| crystal | space group | system | functional | remark | result |
|---|---|---|---|---|---|
| Ba7Zr(BO3)6 | R-3 | Nb on Zr's site | r2SCAN with HSE06 band edges | further charges may be stable | relaxation energy (hole capture at charge 0) 1.16 eV; mean phonon energy (hole capture at charge 0) 85 meV; lower bound on the Huang Rhys factor (hole capture at charge 0) 13.7; emission peak if radiative (hole capture at charge 0) 2.07 eV; emission width at 300 K (hole capture at charge 0) 0.77 eV |
| ZnInGaO4 | R3m | As_O center, Wyckoff position 3a (0, 0, 0.36) | DD-RSH-CAM | further charges may be stable | relaxation energy (hole capture at charge -1) 0.76 eV; mean phonon energy (hole capture at charge -1) 54 meV; lower bound on the Huang Rhys factor (hole capture at charge -1) 14.1; classical barrier to nonradiative capture (hole capture at charge -1) 2.44 eV; emission peak if radiative (hole capture at charge -1) 2.72 eV |
| 2H-MoS2 | P6_3/mmc | B_i center | r2SCAN+rVV10 with HSE06 band edges | further charges may be stable | relaxation energy (hole capture at charge 0) 0.13 eV; mean phonon energy (hole capture at charge 0) 25 meV; lower bound on the Huang Rhys factor (hole capture at charge 0) 5.1; classical barrier to nonradiative capture (hole capture at charge 0) 0.79 eV; emission peak if radiative (hole capture at charge 0) 0.64 eV |
| Hf3TiO8 | P-1 | H_i center | DD-RSH-CAM | - | relaxation energy (hole capture at charge 0) 1.16 eV; emission width at 300 K (hole capture at charge 0) 0.72 eV |
| stannite Cu2HgSiTe4 | I-42m | Cr on Cu's site | DFT-HSE06 | - | relaxation energy (electron capture at charge +1) 0.09 eV; emission width at 300 K (electron capture at charge +1) 0.16 eV |